{"formula": "SrRh2Sb2", "sg": "C2/m", "xc": "r2SCAN", "E_f [eV per atom]": -0.8}
{"formula": "BiInSe2", "sg": "R3m, rhombohedral", "case": "p-type conduction", "xc": "HSE06 with spin–orbit coupling", "peak thermoelectric power factor per relaxation time at room temperature [×10¹⁰ W/(m K² s)]": 19, "peak thermoelectric power factor per relaxation time at 600 K [×10¹⁰ W/(m K² s)]": 62, "peak thermoelectric power factor per relaxation time at 900 K [×10¹⁰ W/(m K² s)]": 110}
{"formula": "RbNaAsS3", "sg": "C2/m, monoclinic", "xc": "r2SCAN+rVV10", "ΔE(VB1–VB2) [eV]": 0.11}
{"formula": "cubic Sc2O3", "sg": "Ia-3", "case": "N on O's site next to a vacancy of O", "xc": "HSE06", "remark": "N_O–v_O(+6) may not be converged; shallow levels aren't counted", "most positive stable charge state [e]": 6}
{"formula": "nickel germanide on top of cadmium sulfide (0001)", "xc": "r2SCAN with HSE06 band edges", "remark": "this method failed a lab check: a barrier's change between two contacts on one III–V crystal; this method failed a lab check: a barrier's change between two nitrides or other such compounds on Si or Ge", "electron barrier height [eV]": 0.28, "hole barrier height [eV]": 1.89}
{"formula": "Mg8Ir2In", "sg": "C2/m, monoclinic", "xc": "r2SCAN", "maximum ρλ over the transport axes [×10⁻¹⁶ Ω m²]": 25.2}
{"formula": "ScFe2Si2", "sg": "Pbcm", "xc": "r2SCAN", "modulus of rigidity [GPa]": 114, "Young's modulus (Y) [GPa]": 272, "ν": 0.19, "D_calc [g/cm3]": 5.37, "B [GPa]": 146, "elastic anisotropy index Aᵁ": 0.25}
{"formula": "MgSc2O4", "sg": "Fd-3m, cubic", "xc": "r2SCAN", "electric field gradient asymmetry η at the oxygen nucleus": 0.00, "abs(CQ) for O [MHz]": 0.863, "frequency of the uppermost O NQR line [MHz]": 0.259}
{"formula": "MoNi2Al", "sg": "P4/mmm", "case": "+1.5% shear strain between [110] and [001]", "xc": "SCAN+rVV10", "calculated energy band gap [eV]": 0.0}
{"formula": "TbAsO4", "sg": "I4_1/amd, tetragonal", "case": "at 600 K", "xc": "r2SCAN", "50% thermal conductivity accumulation frequency [cm^-1]": 65, "90% thermal conductivity accumulation frequency [cm^-1]": 171}
{"formula": "LaScMgSn2", "sg": "I-4m2, tetragonal", "xc": "r2SCAN", "volume [Å³/atom]": 27}
{"formula": "Sr3Zn2P4", "sg": "C2/m, monoclinic", "xc": "r2SCAN with spin–orbit coupling", "remark": "The undoped crystal's own electrons and holes change the coefficient by 10 μV/K or more up to 10²⁰ per cm³ at 300 K, up to 10²⁰ at 600 K and up to 10²⁰ at 900 K, and the second set's often at heavier doping and lower temperature too. Those values, of which some even have their sign reversed, hang on the overlap, and on giving electrons and holes the same relaxation time. r2SCAN can close a real gap. HSE06 gives these bands a gap of 0.26 eV", "Seebeck coeff. (intrinsic, 3rd most conductive direction, 300 K) [μV K⁻¹]": 45, "Seebeck coeff. (intrinsic, 3rd most conductive direction, 600 K) [μV K⁻¹]": 64, "Seebeck coeff. (intrinsic, 3rd most conductive direction, 900 K) [μV K⁻¹]": 72}
{"formula": "BiTaSe4", "sg": "C2/m, monoclinic", "xc": "r2SCAN+D3(BJ)", "D_calc [g/cm3]": 7.371, "nearest-neighbor distance averaged over all atoms [Å]": 2.632, "a [Å]": 13.75, "unit-cell parameter b [Å]": 3.782, "unit cell dimension c [Å]": 6.957, "β (conventional cell) [deg]": 118.5}
{"formula": "TaNiGe2", "sg": "P4/mmm", "xc": "PET-OMat-S (machine-learned potential)", "E_f [eV per atom]": 0.0}
{"formula": "CoSnF4", "sg": "P-1, triclinic", "xc": "r2SCAN+U", "calculated energy band gap [eV]": 3.6}
{"formula": "Pb3O2(TeO3)", "sg": "Cmc2_1, orthorhombic", "xc": "r2SCAN with spin–orbit coupling", "energy separation of the spin-split valence bands [meV]": 0.00, "energy separation of the spin-split conduction bands [meV]": 56}